[DFT (r2SCAN)] Fe2As [Amm2]: unit cell volume = 242.1 Å³, number of atoms in the cell = 18
[MEAM (force field)] Mn4FeNi5 [C2/m]: volume of the unit cell = 236.1 Å³, number of atoms in the cell = 20